Formula & Space group & Theory & Result \\
\hline
monoclinic CdMg$_5$SSe$_2$Te$_3$ & Cm & PET-OMAD-S (machine-learned potential) & cell volume (24 atoms) 700.6 Å³; volume per atom 29.19 Å³ \\
BaMg2Ge2 & I4/mmm & r2SCAN & cell volume 247.2 Å³; number of formula units Z 2 \\
NaInGeO4 & I-4 & r2SCAN & cell volume 224.9 Å³; number of atoms in the cell 14; volume per atom 16.06 Å³ \\
CrH2Cl6 & C2/c & r²SCAN+U+rVV10 & cell volume (Z = 4) 756.0 Å³ \\